| formula | space group | theory | result |
|---|---|---|---|
| CoAuTe4 | P21/c | DFT-PBEsol | unit-cell volume 276.4 Å³; number of atoms in the cell 12 |
| Sc3Zn3N | Fd-3m | DFT (r2SCAN) | unit-cell volume 1726 Å³; number of formula units Z 16 |
| Ti₃PO₂ | P-3m1, #164 | DFT (r2SCAN) | cell volume V 69.90 Å³; number of formula units Z 1 |
| Mg₂Ni₃Ga intermetallic | P6₃/mmc, #194 | DFT (r2SCAN) | conventional cell volume (Z = 2) 161.8 Å³ |